Calculated properties

trigonal Hf6CNO [P312], uniaxial [1-100] strain of -4.5%, laterally clamped; DFT (r2SCAN); lowest optical phonon at the zone centre (negative if imaginary) 93.45 cm⁻¹
trigonal Ru2Al7 [P-31m]; DFT (PBEsol); lowest optical phonon at the zone centre (negative if imaginary) 142.6 cm⁻¹; resistivity from phonons at 300 K (along c) 19.43 μΩ cm; electrons' mean free path at 300 K 5.925 nm
orthorhombic In3SbTe2 [Immm], at 2 GPa; hybrid DFT (HSE06); lowest optical phonon at the zone centre (negative if imaginary) 46.81 cm⁻¹
Pt5Cu [P-62m]; hybrid DFT (HSE06); lowest optical phonon at the zone centre (negative if imaginary) 18.66 cm⁻¹